First-principles data

Within r2SCAN meta-GGA, Nb₆TaTi (Amm2) is found to have an energy above hull of 16 meV/atom, a cohesive energy of 6.39 eV/atom, a states at Fermi level of 1.38 per eV per atom, an unenhanced Sommerfeld coefficient of 26.00 mJ/(mol K²), a density of 9.11 g/cm³ and a formation energy with spin-orbit coupling of 0.013 eV/atom.
RhNiCa₂Ge₄ (Amm2) was studied in r2SCAN meta-GGA, where its energy above hull equals 67 meV/atom, its cohesive energy equals 4.32 eV/atom, its states at Fermi level equals 0.37 per eV per atom, its unenhanced Sommerfeld coefficient equals 7.04 mJ/(mol K²) and its density equals 5.99 g/cm³.